Sr₃Co₂WO₉ (space group C2/m, monoclinic) by r2SCAN+U → electron density-of-states effective mass 1.5 m0, effective DOS Nc (T = 300 K) 4.6e+19 cm^-3, spacing of the two lowest conduction bands in the spin channel of the CBM 0.14 eV, energy of the opposite-spin conduction band minimum above the CBM 0.42 eV, hole effective mass 1.2 m0, DOS effective mass m*_DOS (holes) 2.5 m0
Na6OCl4 (space group R-3c) by DFT-HSE06 → computed smallest direct band-gap energy Eg,dir 3.35 eV, computed band gap including spin-orbit coupling 3.35 eV
Ge₂S₃I₂ (space group P3̄, trigonal) by r2SCAN+rVV10 → n(Ge 4s) per atom summed over filled states 1.2, Ge 4s-band center vs. VBM (occupied states) -9.64 eV, n(Ge 4p) per atom summed over filled states 2.2, n(S 3p) per atom summed over filled states 4.5, S 3p-band center vs. VBM (occupied states) -2.06 eV, n(I 5p) per atom summed over filled states 5.1
BaAuSn (space group P6̄m2, hexagonal) by DFT-HSE06 → lowest zone-center optical phonon frequency (negative if imaginary) 76.31 cm-1